First-principles data

Li2OsBr6 in P-31m by r2SCAN+rVV10 -> E_vac − E_CBM (monolayer) 5.80 eV, monolayer thickness excluding van der Waals radii 2.93 Å, monolayer strain on release from the crystal 0.3 %, interlayer distance in the bulk crystal 6.15 Å, distance of closest approach between atoms of different layers 3.82 Å
CdVI4 in C2/m by r2SCAN+U+rVV10 -> E_vac − E_CBM (monolayer) 3.80 eV, monolayer thickness excluding van der Waals radii 3.37 Å, monolayer strain on release from the crystal 0.0 %, interlayer distance in the bulk crystal 6.81 Å, distance of closest approach between atoms of different layers 4.17 Å